DFT results

1. lanthanum silver tin germanide La3Ag4Sn2Ge2 (C2/m), (110)-oriented surface, thickness t = 12.9 Å: HSE06 work function 3.56 eV
2. Ca3BN3 (P4/mmm), C on N's site, site 2g at 0 0 0.33: r²SCAN with HSE06 band edges trap level Et − Ev (0/−) 0.05 eV, trap depth Ec − Et (0/−) 1.28 eV
3. CaCuO2 (Cmcm): r²SCAN+U energy above the convex hull 18 meV/atom, crystallographic density Dx 4.51 g/cm3
4. copper iron aluminum sulfide CuFeAlS4 (P4122): HSE06 theoretical energy gap 0.19 eV